First-principles data

At the r2SCAN meta-GGA level, NiAs-type TiSe shows a unit cell volume (4 atoms) of 72.24 Å³ and a volume per atom of 18.06 Å³.
At the r2SCAN meta-GGA level, Al$_3$Zr$_3$C$_5$ in P6$_3$/mmc shows a unit cell volume of 268.2 Å³, a number of atoms in the cell of 22 and a volume per atom of 12.19 Å³.
According to PET-OMAD-S (machine-learned potential), W$_2$TaB$_4$ in Immm has a conventional cell volume (Z = 2) of 136.5 Å³.
According to SG4, Al$_2$ZnSiN$_4$ in I-42m has a unit cell volume (Z = 2) of 164.6 Å³.
According to r2SCAN meta-GGA, GaPrBa$_2$S$_5$ in Ima2 has a volume of the unit cell (Z = 4) of 925.2 Å³.
According to r2SCAN meta-GGA, Al$_4$Cu$_3$Mn in P4/mmm has a volume of the unit cell of 104.6 Å³ and a number of formula units Z of 1.
At the DFT (PBE) level, NiSc$_2$ in I4/mcm shows a unit cell volume of 230.5 Å³ and a number of atoms in the cell of 12.
According to r2SCAN meta-GGA, SnZn$_{19}$CuGe$_{19}$N$_{40}$ in P1 has a unit cell volume (Z = 1) of 915.2 Å³.
According to PET-MAD-S 1.6 (machine-learned potential), Au3CuAg2 in C2/m has a unit-cell volume of 199.3 Å³, a number of atoms in the cell of 12 and a volume per atom of 16.61 Å³.
According to PET-MAD-S 1.6 (machine-learned potential), Pb$_2$SSe in Pmm2 has a unit cell volume of 113.3 Å³ and a number of formula units Z of 1.
According to r2SCAN meta-GGA, Al$_4$Mg$_2$Se$_7$S in R3m has a unit cell volume (hexagonal axes) of 1019 Å³ and a number of formula units Z of 3.
According to DFT (PBE), Be$_2$ThKAs$_3$ in I4mm has a unit-cell volume (14 atoms) of 302.4 Å³.